Simulation summary

1. Zr₈TaV₁₅O₅₆ [R3, no. 146]: r²SCAN volume of the conventional unit cell (hexagonal axes) 4267 Å³, number of formula units Z 3, volume per atom 17.78 Å³
2. S₃O₃F₁₀ [P1, no. 1]: r2SCAN+D4 volume of the conventional unit cell (Z = 1) 215.2 Å³
3. Ba(BF4)2 [C2/m]: r²SCAN volume of the conventional unit cell (Z = 2) 277.2 Å³
4. Li₂AuSb [F-43m, no. 216]: r²SCAN volume of the conventional unit cell (16 atoms) 281.6 Å³
5. MgSc3S [Cmcm]: SevenNet-l3i5 (machine-learned potential) volume of the conventional unit cell 432.3 Å³, number of atoms in the cell 20
6. C10H7BrN2 [P21/c]: r2SCAN+rVV10 volume of the conventional unit cell 846.4 Å³, number of atoms in the cell 80
7. K2PdSb2 [Cmcm]: r2SCAN+rVV10 volume of the conventional unit cell 677.8 Å³, number of formula units Z 4
8. La₂AuAl₇ [P4mm, no. 99]: HSE volume of the conventional unit cell 209.8 Å³, number of formula units Z 1
9. monoclinic chromium triiodide: r2SCAN+U+rVV10 volume of the conventional unit cell 552.2 Å³, number of formula units Z 4, volume per atom 34.51 Å³
10. In7Ag [P-6m2]: GGA-PBEsol volume of the conventional unit cell 195.1 Å³, number of atoms in the cell 8
11. Rb2AuF [R-3m]: LDA volume of the conventional unit cell (hexagonal axes) 319.1 Å³, number of atoms in the cell 12, volume per atom 26.59 Å³
12. LaPd8In2 [C2/m]: r²SCAN volume of the conventional unit cell 378.8 Å³, number of atoms in the cell 22
13. CuC₆ [P6/mmm, no. 191]: r²SCAN volume of the conventional unit cell 63.49 Å³, number of formula units Z 1, volume per atom 9.070 Å³
14. LaPd4Pt [Cmmm]: GGA-PBEsol volume of the conventional unit cell (12 atoms) 215.7 Å³, volume per atom 17.98 Å³
15. Li [Cmcm]: GGA-PBE volume of the conventional unit cell (4 atoms) 80.51 Å³
16. Fe₃Co₇ [C2/m, no. 12]: r²SCAN volume of the conventional unit cell 224.6 Å³, number of atoms in the cell 20